Calculated properties

| formula | space group | method | result |
|---|---|---|---|
| AlSr2Zn5 | Cmcm, orthorhombic | r2SCAN | hull distance 62 meV per atom; cohesive energy per atom 2.03 eV per atom; electronic density of states at the Fermi level N(EF) 0.56 per eV per atom; γ_band 10.48 mJ/(mol K²); density 5.01 g/cm3 |
| LiNpZrSe4 | Imma | r²SCAN+rVV10 | hull distance 39 meV per atom; cohesive energy per atom 4.96 eV per atom; electronic density of states at the Fermi level N(EF) 0.08 per eV per atom; γ_band 1.33 mJ/(mol K²); density 5.76 g/cm3; SOC-corrected formation energy -1.605 eV per atom |
| ordered Rb0.5Li0.5Cl | Cmcm, orthorhombic | r²SCAN+rVV10 | 50 K vibrational entropy 12.0 J/(mol K); 100 K vibrational entropy 30.2 J/(mol K); 200 K vibrational entropy 56.6 J/(mol K); 298 K vibrational entropy 74.4 J/(mol K); 600 K vibrational entropy 107.8 J/(mol K); 1000 K vibrational entropy 133.0 J/(mol K) |
| CuPaRbTe4 | P21/m, monoclinic | r²SCAN+rVV10 | hull distance 9 meV per atom; cohesive energy per atom 3.97 eV per atom; electronic density of states at the Fermi level N(EF) 0.16 per eV per atom; γ_band 2.73 mJ/(mol K²); density 6.70 g/cm3; SOC-corrected formation energy -0.857 eV per atom |